Computed values

Task: estimate the HSE06 with spin–orbit coupling result for conduction-band electrons in rhombohedral TeSe2 in R-3m, rhombohedral.
Answer: thermopower at 300 K for a doping level of 1e+18 cm⁻³ -278 μV/K, thermopower at 300 K for a doping level of 1e+19 cm⁻³ -113 μV/K and thermopower at 300 K for a doping level of 1e+20 cm⁻³ -38 μV/K

Q: What does r²SCAN give for hexagonal hafnium manganese germanide HfMn6Ge6 in P6/mmm, hexagonal?
A: The mean atomic volume is 14.1 Å³ per atom.

Task: estimate the HSE06 result for N 1s core-level photoemission in monoclinic gallium aluminum nitride GaAl3N4 in Cm, monoclinic.
Answer: EB referred to the valence-band maximum (VBM) 394.04 eV

Task: estimate the PBEsol result for Heusler TaCo2Al (under biaxial strain of -1.5% in the (001) plane).
Answer: magnetic moment per atom 0.47 Bohr magnetons per atom
In the lab, unstrained TaCo2Al (L2_1, Fm-3m) shows a saturation moment per atom of 0.375 μB.

Task: estimate the PET-MAD-S 1.6+D3(BJ) (machine-learned potential) result for cubic yttrium palladium phosphide YPdP in F-43m, cubic.
Answer: formation energy -1.21 eV/atom

Q: What does r²SCAN give for tetragonal intermetallic Sc5RuAl4(100) in P4/mmm, tetragonal (terminated by RuAl4 over 5 Sc and, on the other side, terminated by 5 Sc over RuAl4)?
A: The averaged surface energy E_surf is 1.82 J m-2 and the average isotropic surface stress (positive = tensile) is 1.5 N/m.

Q: What does r²SCAN give for tetragonal intermetallic Ti2Co3Zn in P4/mmm, tetragonal?
A: The distance between the nearest titanium and cobalt atoms is 2.51 Å and the distance between the nearest cobalt and zinc atoms is 2.54 Å.

Task: estimate the r²SCAN+U result for RbPu3O9 in P-1.
Answer: 2p-projected electron count per O site in the occupied bands 4.4 and band center ε_2p − EF of occupied O states -3.39 eV

Task: estimate the r²SCAN+rVV10 result for a-As9Ge16Se68Si7 (remark: a learned potential made the glass; this method failed its lab check; its conductivities tend to be low).
Answer: thermal conductivity (Allen-Feldman, 100 K) 0.121 W m-1 K-1, thermal conductivity (Allen-Feldman, 150 K) 0.129 W m-1 K-1, thermal conductivity (Allen-Feldman, 200 K) 0.133 W m-1 K-1, thermal conductivity (Allen-Feldman, 250 K) 0.134 W m-1 K-1, thermal conductivity (Allen-Feldman, 400 K) 0.137 W m-1 K-1 and thermal conductivity (Allen-Feldman, 500 K) 0.137 W m-1 K-1

Q: What does r²SCAN give for crystalline MoNb on amorphous Al2O3 with 7 O/nm² between them (remark: a learned potential made the glass)?
A: The work function Φ of the detached electrode is 4.959 eV and the unrelaxed Wad is 1.825 J m-2.

Task: estimate the r²SCAN+rVV10 with HSE06 band edges result for a vacant Sb site (Va_Sb) in Na3As-type Rb3Sb (at the defect's most favorable μ limit) (remark: further charges may be stable).
Answer: defect formation energy at mid-gap 0.12 eV

Task: estimate the r²SCAN result for tetragonal intermetallic Nb2NiPd in P4/mmm, tetragonal.
Answer: Vzz(Nb) -1.76 ×10²¹ V/m², (Vxx − Vyy)/Vzz at the Nb site 0.00, absolute value of eQV_zz/h at the niobium nucleus 13.6 MHz, maximum niobium nuclear quadrupole resonance (NQR) frequency 2.27 MHz, Vzz(Ni) -2.00 ×10²¹ V/m² and (Vxx − Vyy)/Vzz at the Ni site 0.00

Q: What does isotropic Eliashberg theory in r²SCAN give for hexagonal thorium niobium silicide ThNbSi3 in P6_3/mmc, hexagonal?
A: The isotropic Eliashberg Tc (r2SCAN) is 0.0 K.

Q: What does PBEsol give for the (110) surface of NbO in Pm-3m (9.9 Å film)?
A: The near-Fermi-level density of states (DOS, window half-width ≈ 0.2 eV) is 0.600 states/eV per atom.

Task: estimate the r²SCAN shifted to the HSE06 gap result for orthorhombic bismuth scandium neptunium oxide BiSc2NpO8 in Cmmm, orthorhombic.
Answer: calculated excess of the optical onset over the energy gap 0.00 eV, direct absorption edge (α = 10 μm⁻¹) 1.13 eV, α_dir(589 nm) 0.00 per μm and ideal solar cell efficiency for a 0.5 μm thick absorber with direct absorption only 27.4 %

Task: estimate the LDA result for Al2B2P3Sb in R3m.
Answer: electron effective mass m* 0.35 m₀

Q: What does r²SCAN give for monoclinic intermetallic Ba3SrIn in C2/m, monoclinic?
A: The absolute value of eQV_zz/h at the indium nucleus is 81.9 MHz and the maximum indium nuclear quadrupole resonance (NQR) frequency is 13.4 MHz.

Task: estimate the r²SCAN result for orthorhombic intermetallic ScZr5Rh6 in Cmmm, orthorhombic.
Answer: ħω_p 5.63 eV, root mean square (RMS) electron velocity on the Fermi surface 4.94 ×10⁵ m/s, electrical resistivity times electron MFP 8.09 ×10⁻¹⁶ Ω m², plasma frequency along the direction where it is lowest 5.34 eV, largest principal plasma frequency 5.78 eV and product of resistivity and electron mean free path along the most favourable axis 7.89 ×10⁻¹⁶ Ω m²

Q: What does r²SCAN+rVV10 give for monoclinic K3As2Te4 in C2/c, monoclinic?
A: The partial DOS of As 4s states at EF per eV and As atom is 0.079, the partial DOS of As 4p states at EF per eV and As atom is 0.59, the partial DOS of Te 5s states at EF per eV and Te atom is 0.025 and the partial DOS of Te 5p states at EF per eV and Te atom is 0.40.

Task: estimate the HSE06 result for monoclinic zirconium tin bromide ZrSnBr6 in C2/m, monoclinic.
Answer: calculated minimum direct band gap 2.58 eV, calculated Eg^SOC 2.51 eV and calculated direct gap Eg,dir with spin-orbit coupling included 2.53 eV

Q: What does r²SCAN+D3(BJ) give for orthorhombic N in Cmcm, orthorhombic (external pressure of 3 GPa)?
A: The electron effective mass m* is 1.53 m₀.

Q: What does r²SCAN+rVV10 give for monoclinic C12H12CdO6 in C2/c, monoclinic?
A: The electron effective mass mn* (density of states) is 4.9 m₀, the Nc at 300 K is 2.7e+20 cm^-3, the energy distance from the lowest conduction band to the next is 0.00 eV, the valence-band hole effective mass is 6.2 m₀, the m*_DOS,h is 9.0 m₀ and the effective DOS Nv (T = 300 K) is 6.8e+20 cm^-3.

Q: What does r²SCAN+U give for triclinic GeV2O6 in P-1, triclinic (T = 600 K)?
A: The cubic anharmonic force as a percentage of the harmonic force at classical thermal displacements is 20, the percentage share of four-phonon interactions in the scattering of heat-conducting phonons is 8 and the coherence contribution to lattice thermal conductivity in percent is 12.

Q: What does r²SCAN give for tetragonal lanthanum magnesium platinum silicide LaMg2PtSi in I4mm, tetragonal?
A: The Vzz(La) is 14.4 ×10²¹ V/m², the (Vxx − Vyy)/Vzz at the La site is 0.00, the absolute value of eQV_zz/h at the lanthanum nucleus is 71.6 MHz, the maximum lanthanum nuclear quadrupole resonance (NQR) frequency is 15.4 MHz, the Vzz(Mg) is 0.94 ×10²¹ V/m² and the (Vxx − Vyy)/Vzz at the Mg site is 0.25.

Q: What does r²SCAN+rVV10 give for a-Nb0.73La0.2Si0.07O2.265 (remark: a learned potential made the glass)?
A: The 300 K min. thermal conductivity (Cahill-Pohl) is 0.79 W m-1 K-1, the high-temperature limit of the Cahill-Pohl minimum thermal conductivity is 0.86 W m-1 K-1, the speed of sound (longitudinal) is 4.42 km s⁻¹ and the transverse speed of sound is 2.36 km s⁻¹.

Q: What does r²SCAN give for rhombohedral Ag3MoO3F3 in R3, rhombohedral?
A: The frequency ω of the strongest infrared-active mode is 764 cm⁻¹, the infrared intensity IIR of the strongest IR-active phonon is 2887 km/mol, the total IR intensity is 4873 km/mol and the highest longitudinal-optic (LO) polar mode frequency is 862 cm⁻¹.

Task: estimate the HSE06 result for orthorhombic intermetallic Hf4Nb4InGa in Cmmm, orthorhombic.
Answer: calculated energy band gap 0.00 eV

Task: estimate the r²SCAN result for orthorhombic RbB3O5 in P2_12_12_1, orthorhombic (remark: signs depend on the cell's orientation).
Answer: piezoelectric charge constant (d14) 9.5 pC/N, piezoelectric charge constant (d25) 2.8 pC/N and piezoelectric charge constant (d36) 2.9 pC/N

Task: estimate the r²SCAN result for CaAlB3O7 in Cmme.
Answer: Ca phonon band center 177 cm⁻¹, Al phonon band center 429 cm⁻¹, B phonon band center 853 cm⁻¹ and O phonon band center 584 cm⁻¹

Q: What does r²SCAN give for rhombohedral magnesium zinc oxide MgZnO2 in R-3m, rhombohedral?
A: The Vzz(Mg) is 0.198 ×10²¹ V/m², the (Vxx − Vyy)/Vzz at the Mg site is 0.00, the absolute value of eQV_zz/h at the magnesium nucleus is 0.952 MHz, the maximum magnesium nuclear quadrupole resonance (NQR) frequency is 0.286 MHz, the Vzz(Zn) is -0.36 ×10²¹ V/m² and the (Vxx − Vyy)/Vzz at the Zn site is 0.00.

Q: What does r²SCAN+rVV10 give for Y2Zn3 in Immm?
A: The bulk modulus B is 72 GPa.

Q: What does r²SCAN give for trigonal intermetallic CoRhIr in P3m1, trigonal?
A: The abs. cross section per particle volume (small sphere in water, 400–700 nm) is 8.9 μm²/μm³ and the abs. cross section per particle volume (small sphere in water, 700–1350 nm) is 1.7 μm²/μm³.